First-principles data

Ag3PS4 (#31), (120)-oriented surface / r²SCAN+rVV10 / specific surface energy: 0.37 J/m^2
CdI2-type VI2 (#164), (01-13)-oriented surface, outermost layer I, subsurface V / r²SCAN+U+rVV10 / specific surface energy: 0.30 J/m^2
Ga2O3 (#60), (211)-oriented surface / r2SCAN meta-GGA / specific surface energy: 1.34 J/m^2
BiSbO3 (#58), (100)-oriented surface, outermost layer Bi, subsurface Sb / r²SCAN+rVV10 / specific surface energy: 0.34 J/m^2
Sr2IrTaO6 (#12), (010)-oriented surface / r2SCAN meta-GGA / specific surface energy: 1.63 J/m^2
MgZr3N4 (#139), (100)-oriented surface / r2SCAN meta-GGA / specific surface energy: 1.54 J/m^2
CaRhBi2 (#129), (100)-oriented surface / r2SCAN meta-GGA / specific surface energy: 0.55 J/m^2
FeGe2 (I4/mcm), (112) surface / r2SCAN meta-GGA / specific surface energy: 1.17 J/m^2
Bi2AlSe2BrCl4 (#2), (001)-oriented surface, outermost layer a half-occupied layer of Cl, subsurface Al, 2 Cl, a half-occupied layer of Cl and Se / r²SCAN+rVV10 / specific surface energy: 0.24 J/m^2
LaC8 (#191), (10-11)-oriented surface, 12.7 Å thin film / r²SCAN+D3(BJ) / specific surface energy: 1.55 J/m^2
NdPaC2 (#141), (001)-oriented surface / r2SCAN meta-GGA / specific surface energy: 1.08 J/m^2
TlAu31S16 (#166), (01-12)-oriented surface / r2SCAN meta-GGA / specific surface energy: 0.38 J/m^2
Sc7Al3 (#71), (012)-oriented surface / DFT (PBEsol) / specific surface energy: 1.45 J/m^2
D022 VPt3, (112)-oriented surface / r2SCAN meta-GGA / specific surface energy: 1.90 J/m^2
hexagonal Laves phase ReBe2, (20-21)-oriented surface / r2SCAN meta-GGA / specific surface energy: 3.23 J/m^2
TiRuSi (#62), (101)-oriented surface, outermost layer Si, subsurface Ti / r2SCAN meta-GGA / specific surface energy: 2.11 J/m^2
ThCuAs2 (#129), (101)-oriented surface / r2SCAN meta-GGA / specific surface energy: 1.03 J/m^2
CaIrSn2 (#63), (010)-oriented surface / r2SCAN meta-GGA / specific surface energy: 0.74 J/m^2
VRuNiGa (#119), (100)-oriented surface, 5.7 Å thin film / DFT (PBEsol) / specific surface energy: 2.65 J/m^2
Au3Hg (P-3m1), (10-10) surface / r2SCAN meta-GGA / specific surface energy: 0.46 J/m^2
Cu2HfI6 (#7), (120)-oriented surface / r²SCAN+rVV10 / specific surface energy: 0.24 J/m^2
Cu5Si (P-62m), (10-10) surface, 3.8 Å film / DFT (PBEsol) / specific surface energy: 1.80 J/m^2
Ta3Ni7 (#2), (01-1)-oriented surface, nonmagnetic calculation / r2SCAN meta-GGA / specific surface energy: 2.56 J/m^2
AlB2 (#191), (10-10)-oriented surface, outermost layer a half-occupied layer of Al, subsurface B / r2SCAN meta-GGA / specific surface energy: 2.39 J/m^2
Cu2O (#63), (100)-oriented surface, 11.0 Å thin film / MACE-MPA-0 (machine-learned potential) / specific surface energy: 0.32 J/m^2
MoNiSi (#62), (013)-oriented surface, nonmagnetic calculation / r2SCAN meta-GGA / specific surface energy: 2.54 J/m^2
B2 FeRh, (111)-oriented surface / r2SCAN meta-GGA / specific surface energy: 2.40 J/m^2
Y3InTe6 (#36), (221)-oriented surface / r2SCAN meta-GGA / specific surface energy: 0.37 J/m^2
rock-salt CaTe (#225), (100)-oriented surface / r2SCAN meta-GGA / specific surface energy: 0.35 J/m^2
Mn9Cu2Al5 (#123), (201)-oriented surface / r2SCAN meta-GGA / specific surface energy: 1.77 J/m^2
Zr10CoPd10Pb9Bi (Pmm2), (100) surface / r2SCAN meta-GGA / specific surface energy: 1.43 J/m^2
ZrTiSi (#129), (100)-oriented surface, 9.4 Å thin film / PET-OMAD-S (machine-learned potential) / specific surface energy: 2.20 J/m^2